Calculated properties

Within r2SCAN+SOC, holes in BaCaMgP2 in Cmc21 (remark: The undoped crystal's own electrons and holes change the coefficient by 10 μV/K or more up to 10¹⁸ per cm³ at 900 K, and the second set's often at heavier doping and lower temperature too. Those values hang on the gap, and on giving electrons and holes the same relaxation time. r2SCAN usually makes a gap too narrow. HSE06 gives these bands a gap of 1.38 eV) is found to have a Seebeck coefficient (1e+18 cm⁻³ doping, 300 K) of 445 μV K⁻¹, a Seebeck coefficient (1e+19 cm⁻³ doping, 300 K) of 254 μV K⁻¹, a Seebeck coefficient (1e+20 cm⁻³ doping, 300 K) of 105 μV K⁻¹ and a Seebeck coefficient (1e+21 cm⁻³ doping, 300 K) of 30 μV K⁻¹.

SrRu₄P₃ in P4/mmm, No. 123 was studied in DFT (r2SCAN), where its ρλ along the worst axis equals 31.6 ×10⁻¹⁶ Ω m².

Within revTPSS, D022 VNi₃ in I4/mmm, No. 139 is found to have an enthalpy of formation of -0.26 eV per atom.

Within DFT (r2SCAN), BaRu₂O₆ in P-31m, No. 162 is found to have a G of 38 GPa and a Young modulus of 100 GPa.